{"formula": "sodium strontium iridium hydride NaSrIrH6", "sg": "F-43m", "xc": "DFT (PBEsol)", "unit-cell volume (36 atoms) [Å³]": 404.2}
{"formula": "magnesium chromium zirconium nitride MgCrZr2N4", "sg": "I4/mmm", "xc": "r2SCAN meta-GGA", "unit cell volume [Å³]": 176.6, "number of formula units Z": 2}
{"formula": "Al5As2Sb3", "sg": "R3m", "xc": "DFT (PBE)", "conventional cell volume (hexagonal axes) [Å³]": 825.4, "number of formula units Z": 3}
{"formula": "TlPd2Se3", "sg": "P-3m1", "xc": "r2SCAN meta-GGA", "unit cell volume (Z = 2) [Å³]": 283.6}
{"formula": "Ca-Ga compound Ca2Ga", "sg": "P-62m", "xc": "r2SCAN meta-GGA", "unit cell volume (Z = 3) [Å³]": 268.5, "volume per atom [Å³]": 29.83}
{"formula": "erbium zinc germanide Er6Zn23Ge", "sg": "Fm-3m", "xc": "r2SCAN meta-GGA", "unit cell volume (120 atoms) [Å³]": 2004, "volume per atom [Å³]": 16.70}
{"formula": "Hf3Ge3N8", "sg": "Imm2", "xc": "MACE-MPA-0+D3(BJ) (machine-learned potential)", "volume of the conventional unit cell [Å³]": 325.3, "number of atoms in the cell": 28}
{"formula": "cesium europium vanadium oxide Cs2EuV4O12", "sg": "P4/mmm", "xc": "r2SCAN meta-GGA", "unit-cell volume [Å³]": 341.2, "number of atoms in the cell": 19}
{"formula": "MoNSeO7", "sg": "P2_1/c", "xc": "r²SCAN+rVV10", "volume of the unit cell (Z = 4) [Å³]": 566.0, "volume per atom [Å³]": 14.15}
{"formula": "strontium zinc gallium silicide SrZn2GaSi", "sg": "I4mm", "xc": "r2SCAN meta-GGA", "cell volume [Å³]": 194.5, "number of formula units Z": 2, "volume per atom [Å³]": 19.45}
{"formula": "Ge2Si3", "sg": "R3m", "xc": "MACE-MPA-0 (machine-learned potential)", "unit-cell volume (hexagonal axes) [Å³]": 645.5, "number of formula units Z": 6}
{"formula": "Mn13Fe3", "sg": "Amm2", "xc": "r2SCAN meta-GGA", "cell volume V (Z = 2) [Å³]": 431.4, "volume per atom [Å³]": 13.48}
{"formula": "copper niobium oxide CuNbO3", "sg": "P2_1/c", "xc": "r2SCAN meta-GGA", "volume of the unit cell (Z = 4) [Å³]": 221.4}
{"formula": "magnesium zinc vanadium oxide MgZn2V2O8", "sg": "C2/m", "xc": "PET-OMAD-S+D3(BJ) (machine-learned potential)", "unit cell volume [Å³]": 279.4, "number of atoms in the cell": 26}
{"formula": "silver beryllium indium telluride AgBe2InTe4", "sg": "I-4", "xc": "r2SCAN meta-GGA", "volume of the conventional unit cell (16 atoms) [Å³]": 442.6}
{"formula": "MgCd3Hg2S6", "sg": "P3m1", "xc": "r2SCAN meta-GGA", "cell volume V [Å³]": 302.0, "number of atoms in the cell": 12}
{"formula": "yttrium mercury oxide Y2HgO4", "sg": "C2/m", "xc": "r2SCAN meta-GGA", "volume of the unit cell (Z = 4) [Å³]": 415.2}
{"formula": "lead palladium bromide Pb2PdBr6", "sg": "P2_1/c", "xc": "r²SCAN+rVV10", "unit cell volume (18 atoms) [Å³]": 523.3, "volume per atom [Å³]": 29.07}
{"formula": "Mn-Rh-Ni compound Mn2Rh3Ni3", "sg": "P-4m2", "xc": "DFT (PBE)", "unit cell volume [Å³]": 100.2, "number of atoms in the cell": 8, "volume per atom [Å³]": 12.53}
{"formula": "ZnSeF6", "sg": "P-1", "xc": "r²SCAN+rVV10", "volume of the unit cell [Å³]": 233.0, "number of atoms in the cell": 16, "volume per atom [Å³]": 14.56}
{"formula": "BaI2O6", "sg": "C2/c", "xc": "r²SCAN+rVV10", "unit-cell volume [Å³]": 643.3, "number of formula units Z": 4, "volume per atom [Å³]": 17.87}
{"formula": "Y2Re2CSi2", "sg": "C2/m", "xc": "r2SCAN meta-GGA", "unit cell volume (14 atoms) [Å³]": 239.7}
{"formula": "CuLi4NCl2", "sg": "Immm", "xc": "MACE-MPA-0+D3(BJ) (machine-learned potential)", "volume of the conventional unit cell [Å³]": 240.4, "number of atoms in the cell": 16}
{"formula": "TiNbB4", "sg": "Immm", "xc": "DFT (PBE)", "unit-cell volume (Z = 2) [Å³]": 107.8}
{"formula": "CaBe2B2O6", "sg": "P-1", "xc": "r2SCAN meta-GGA", "unit-cell volume [Å³]": 104.3, "number of atoms in the cell": 11}
{"formula": "NiAs-type SnPt", "sg": "P6_3/mmc", "xc": "HISS", "cell volume (4 atoms) [Å³]": 79.66}
{"formula": "RuIr6Ni", "sg": "P4/mmm", "xc": "HSE12s", "volume of the conventional unit cell [Å³]": 107.5, "number of formula units Z": 1}
{"formula": "KNaS", "sg": "Pnma", "xc": "DFT (PBEsol)", "unit cell volume [Å³]": 400.2, "number of formula units Z": 4, "volume per atom [Å³]": 33.35}
{"formula": "zinc lead tin phosphide Zn3PbSn2P6", "sg": "P-4m2", "xc": "PET-MAD-S 1.6 (machine-learned potential)", "volume of the unit cell (12 atoms) [Å³]": 277.5, "volume per atom [Å³]": 23.13}
{"formula": "TiZnIn2", "sg": "P4/mmm", "xc": "DFT (PBEsol)", "unit cell volume (Z = 1) [Å³]": 72.48, "volume per atom [Å³]": 18.12}
{"formula": "KCsSb2STe2Se", "sg": "P1", "xc": "AM05", "cell volume V [Å³]": 323.9, "number of atoms in the cell": 8, "volume per atom [Å³]": 40.48}
{"formula": "SrCaO2", "sg": "P-3m1", "xc": "HSE06 hybrid DFT", "unit cell volume (8 atoms) [Å³]": 122.3, "volume per atom [Å³]": 15.29}